First-principles data

Task: estimate the r2SCAN+rVV10 result for AlHf2N3 (space group R3m, #160).
Answer: unit cell volume (hexagonal axes, Z = 3) 205.4 Å³

Task: estimate the DFT (r2SCAN) result for C15 LaRh2 (space group Fd-3m).
Answer: volume of the conventional unit cell (Z = 8) 449.5 Å³

Task: estimate the MACE-MPA-0+D3(BJ) (machine-learned potential) result for PbSiCl6 (space group C2).
Answer: unit cell volume (16 atoms) 465.5 Å³

Q: What does EAM (force field) give for ordered W0.8Mo0.2 (space group R-3m, #166)?
A: The cell volume (hexagonal axes) is 238.3 Å³ and the number of atoms in the cell is 15.